formula; symmetry; method; 450 nm reflectance [%]; 550 nm reflectance [%]; 633 nm reflectance [%]; 650 nm reflectance [%]
RuV2Ge; P21/m, monoclinic; r²SCAN; 58; 57; 59; 59